DFT results

| Crystal | Space group | Theory | Result |
|---|---|---|---|
| pyrite FeS2 | - | B3LYP | net magnetic moment 0.00 μB per formula unit |
| SrPtHg3Te | Cmcm | r2SCAN meta-GGA | total spin moment 0.00 μB/formula unit |
| tetragonal Tl2Ba2GeSe5 | I4/m, tetragonal | r2SCAN meta-GGA | magnetic moment 0.00 μB per formula unit |
| AmZr2F11 | Ibam | r2SCAN meta-GGA | total spin moment 6.00 μB/formula unit |